{"formula": "1T-tantalum(IV) selenide", "xc": "r2SCAN+D4", "conventional cell volume (Z = 1) [Å³]": 67.38}
{"formula": "cubic baria", "sg": "F-43m", "xc": "PBEsol", "conventional cell volume (8 atoms) [Å³]": 201.2}
{"formula": "La5YAu4Zn2", "sg": "I4mm", "xc": "PBEsol", "conventional cell volume (Z = 2) [Å³]": 598.4}
{"formula": "orthorhombic NaBa₃Eu₃Si₆O₂₀", "sg": "Ama2", "xc": "r2SCAN", "conventional cell volume [Å³]": 1971, "number of atoms in the cell": 132}
{"formula": "trigonal Cd₃Cu₃S₂Se₄", "sg": "P-3m1", "xc": "HSE06", "conventional cell volume (Z = 1) [Å³]": 227.1}
{"formula": "monoclinic ordered MoS₁.₂₅Se₀.₇₅", "sg": "Cm", "xc": "r2SCAN+D3(BJ)-ATM", "conventional cell volume (24 atoms) [Å³]": 459.7, "volume per atom [Å³]": 19.15}
{"formula": "Sc3NiZn2", "sg": "P4/mmm", "xc": "r2SCAN-L", "conventional cell volume (6 atoms) [Å³]": 105.0, "volume per atom [Å³]": 17.50}
{"formula": "cubic Ba₂ZrSnO₆", "sg": "Fm-3m", "xc": "r2SCAN", "conventional cell volume (Z = 4) [Å³]": 578.3}